DFT (PBEsol) predicts that TiVO4 (space group P21) has a unit cell volume of 131.6 Å³ and a number of atoms in the cell of 12.
MACE-MPA-0+D3(BJ) (machine-learned potential) predicts that HfSi3O8 (space group R3m) has a unit cell volume (hexagonal axes) of 715.8 Å³ and a number of atoms in the cell of 36.
r2SCAN+U+rVV10 predicts that KFeH4P4O14 (space group P-1) has a unit cell volume (Z = 1) of 269.0 Å³.
HSE06 hybrid DFT gives double perovskite Ba2MgMoO6 a unit cell volume of 526.7 Å³ and a number of formula units Z of 4.
r2SCAN+SOC predicts that SnSi5N8 (space group Pm) has a unit cell volume of 158.2 Å³ and a number of atoms in the cell of 14.
SevenNet-l3i5 (machine-learned potential) predicts that CuTiN2 (space group P63/mmc) has a unit cell volume (8 atoms) of 75.10 Å³.
SevenNet-l3i5 (machine-learned potential) predicts that MnCoAgSn (space group F-43m) has a unit cell volume of 257.3 Å³, a number of formula units Z of 4 and a volume per atom of 16.08 Å³.
r2SCAN+rVV10 gives Ba2Y2AsP (space group Imma) a unit cell volume of 859.9 Å³ and a number of atoms in the cell of 24.
r2SCAN+U predicts that FeAl5B3As8O32(AsO4) (space group C2) has a unit cell volume of 1360 Å³ and a number of atoms in the cell of 108.
DFT (PBEsol) predicts that CoPt2Cu4 (space group Immm) has a unit cell volume (Z = 2) of 174.1 Å³ and a volume per atom of 12.43 Å³.
DFT (PBEsol) predicts that NaNbO2(OH)2 (space group Fdd2) has a unit cell volume (64 atoms) of 615.7 Å³.
r2SCAN meta-GGA gives Li2CdGe (space group F-43m) a unit cell volume of 267.0 Å³ and a number of formula units Z of 4.
DFT (PBEsol) gives TiMo2Mn (space group F-43m) a unit cell volume of 224.3 Å³ and a number of atoms in the cell of 16.
DFT (PBEsol) predicts that NiIr2 (space group P-3m1) has a unit cell volume of 39.00 Å³, a number of formula units Z of 1 and a volume per atom of 13.00 Å³.
DFT (PBEsol) gives CdPtH6 (space group R-3) a unit cell volume (hexagonal axes, Z = 3) of 214.5 Å³ and a volume per atom of 8.938 Å³.
SevenNet-0 (machine-learned potential) gives CdMnS2 (space group P3m1) (remark: not the ground state) a unit cell volume of 96.47 Å³ and a number of formula units Z of 1.